Simulation summary

hexagonal SrCo2Al9 [P6/mmm] by r2SCAN -> plasma energy (a) 2.9 eV, plasma energy (c) 4.0 eV
tetragonal Ta4CuGe [I422] by PBEsol + SOC -> plasma energy (a) 2.8 eV, plasma energy (c) 4.4 eV
cubic SrPt4Ge12 [Im-3] by PBEsol + SOC -> plasma energy 3.2 eV, root mean square Fermi speed 0.40 ×10⁶ m/s, coupling weighted logarithmic mean phonon energy 11 meV, coupling weighted root mean square phonon energy 15 meV, lambda times mean square phonon energy 200 meV², phonon energy below which half of lambda lies 12 meV
CaCu5-type YCu5 by r2SCAN -> plasma energy 6.1 eV, root mean square Fermi speed 0.71 ×10⁶ m/s, states of both spins at Fermi level 0.41 per eV per atom, electron phonon coupling lambda 0.25, transport electron phonon coupling 0.27, phonon energy below which half of the transport coupling lies 13 meV